Task: estimate the r2SCAN meta-GGA result for BaMg2Zn in R3m.
Answer: cell volume V (hexagonal axes) 376.0 Å³, number of atoms in the cell 12 and volume per atom 31.33 Å³

Q: What does MACE-MPA-0+D3(BJ) (machine-learned potential) give for monoclinic Hf2ZrSSe5 in Cm?
A: The unit-cell volume (Z = 2) is 425.4 Å³ and the volume per atom is 23.64 Å³.

Task: estimate the DFT (PBEsol) result for rhombohedral Y2LuAlO6 in R-3.
Answer: cell volume (hexagonal axes) 360.1 Å³ and number of formula units Z 3

Q: What does r2SCAN+rVV10 give for Mg3HgPo4 in P-43m?
A: The volume of the unit cell (8 atoms) is 294.4 Å³ and the volume per atom is 36.80 Å³.

Task: estimate the r2SCAN+D3(BJ)-ATM result for tetragonal ScHfTaO6 in P42nm.
Answer: conventional cell volume 216.4 Å³ and number of atoms in the cell 18

Q: What does PBE0 give for chalcopyrite MgSiP2?
A: The unit-cell volume (Z = 4) is 332.3 Å³.

Q: What does CHGNet 0.3.0+D3(BJ) (machine-learned potential) give for triclinic C18H4F4N4S4 in P-1 (remark: doubtful: it relaxed to a cell whose proportions differ from the given one's by over 8%)?
A: The volume of the unit cell (34 atoms) is 402.4 Å³.

Task: estimate the DFT (PBE) result for Ni3Si in Pm-3m.
Answer: unit-cell volume 43.07 Å³ and number of atoms in the cell 4

Task: estimate the DFT (PBE) result for tetragonal Ba2ZrTiO6 in P4mm.
Answer: volume of the conventional unit cell 142.3 Å³, number of formula units Z 1 and volume per atom 14.23 Å³

Q: What does r2SCANh give for tetragonal LiLaOS in P4/nmm?
A: The unit-cell volume is 140.7 Å³ and the number of atoms in the cell is 8.

Task: estimate the MACE-MPA-0 (machine-learned potential) result for gamma-Ge3N4 in Fd-3m.
Answer: volume of the conventional unit cell (56 atoms) 576.4 Å³

Task: estimate the DFT (PBEsol) result for monoclinic GeSi2N4 in Pm.
Answer: cell volume (Z = 2) 155.0 Å³ and volume per atom 11.07 Å³

Task: estimate the PET-MAD-S 1.6 (machine-learned potential) result for hexagonal Li8GeO6 in P63cm.
Answer: conventional cell volume (30 atoms) 276.3 Å³

Task: estimate the r2SCAN+rVV10 result for β-OsP4.
Answer: cell volume (15 atoms) 233.6 Å³ and volume per atom 15.57 Å³

Task: estimate the r2SCAN+rVV10 result for La2SnN in Cccm.
Answer: unit cell volume 456.8 Å³ and number of atoms in the cell 16

Q: What does HISS give for orthorhombic SrNi3B in Imma?
A: The volume of the conventional unit cell is 291.2 Å³ and the number of formula units Z is 4.